{"formula": "TlSiF5", "sg": "Imm2", "xc": "DFT-r2SCAN", "ΔE_f [eV/atom]": -3.02}
{"formula": "Na6OCl4", "sg": "R-3c", "xc": "DFT-r2SCAN", "E above hull [meV/atom]": 44, "atomisation energy per atom [eV/atom]": 3.17, "ρ_calc [g cm⁻³]": 2.15}
{"formula": "LiRuSn4", "sg": "I4/mcm", "xc": "DFT-r2SCAN", "temperature coefficient of resistance (TCR) at 300 K [% per K]": 0.35, "electrical resistivity at 77 K [μΩ·cm]": 6.8, "electrical resistivity ρ at 300 K of a 8 nm wire oriented along the most favourable of the three axes [μΩ·cm]": 29, "current-weighted average electron MFP ⟨ℓ⟩ at 300 K [nm]": 6.0, "τ_Drude (300 K) [fs]": 9.4, "electronic thermal conductivity from the Wiedemann–Franz law at 300 K [W/(m K)]": 19}
{"formula": "Ag10Si4O13", "sg": "P-1", "case": "Cl atom occupying an O lattice site (Cl_O), atomic position 2i: 0.18, 0.12, 0.22", "xc": "DFT-HSE06", "(0/+) defect level above the top of the valence band [eV]": 1.58, "(0/+) defect level below the bottom of the conduction band [eV]": 0.05}